{"formula": "tetragonal Nb5W4Mo", "sg": "P4/mmm", "xc": "r2SCAN+rVV10", "cell volume V (10 atoms) [Å³]": 166.7, "volume per atom [Å³]": 16.67}
{"formula": "YScPt", "sg": "P4/nmm", "xc": "DFT-HSE06", "volume of the unit cell [Å³]": 140.2, "number of atoms in the cell": 6}
{"formula": "rhombohedral Zn2HfSnO6", "sg": "R3", "xc": "DFT-PBE", "unit-cell volume (hexagonal axes, 30 atoms) [Å³]": 356.8}
{"formula": "orthorhombic C3H20N4S10", "sg": "Fmm2", "xc": "r2SCAN+D3(BJ)", "cell volume (Z = 4) [Å³]": 2004}
{"formula": "tetragonal Y4Au3Li", "sg": "P4/mmm", "xc": "vdW-DF-C09", "conventional cell volume [Å³]": 178.8, "number of atoms in the cell": 8, "volume per atom [Å³]": 22.36}
{"formula": "CsGaSe3", "sg": "Cc", "xc": "DFT-HSE06", "unit cell volume [Å³]": 707.0, "number of formula units Z": 4}
{"formula": "Na3Y4Ir2I6", "sg": "Pm", "xc": "r2SCAN+rVV10", "cell volume V [Å³]": 459.3, "number of atoms in the cell": 15, "volume per atom [Å³]": 30.62}
{"formula": "tetragonal B2PN", "sg": "P-4m2", "xc": "GFN1-xTB (tight binding)", "cell volume (Z = 1) [Å³]": 35.47}